DFT results

Compound; Symmetry; Case; Functional; Result
GaCoGe; Pnma; -1.5% biaxial strain in the (001) plane; MACE-MPA-0 (machine-learned potential); volume 14.5 Å³/atom
Hf15BaO31; P1; -; r2SCAN; energy of formation -3.69 eV/atom
Al5AgPo8; C2; -; r2SCAN+rVV10; calculated band gap 0.43 eV
FeB-type titanium monosilicide; -; -; r2SCAN; "compliances at 0 K (S11) 5.78 1/TPa; compliances at 0 K (S22) 4.55 1/TPa; compliances at 0 K (S33) 3.57 1/TPa; compliances at 0 K (S12) -2.02 1/TPa; compliances at 0 K (S13) -1.00 1/TPa; compliances at 0 K (S23) -0.60 1/TPa"
MgSi23; Pm-3n; -; r2SCAN; "shear modulus 49.7 GPa; Young's modulus 124 GPa; Poisson ratio 0.24; density 2.10 g/cm³; hydrostatic bulk modulus 80.9 GPa; universal anisotropy index 0.02"
ZnMn3B4; Pmmm; -; PBEsol; energy of formation -0.33 eV/atom
AuPt3Sr2Sb4; P-4m2; -; r2SCAN; "mean Bader basin volume (Sr) 19.4 Å³; mean Bader basin volume (Pt) 26.4 Å³; mean Bader basin volume (Au) 24.7 Å³; mean Bader basin volume (Sb) 24.0 Å³"
NiS3O9; Cc; -; r2SCAN+U shifted to the HSE06 gap; "refractive index at long wavelengths 1.66; electronic permittivity 2.75; refractive index at 589 nm 1.69; birefringence at long wavelengths 0.111; birefringence at 589 nm 0.124; Abbe number 31"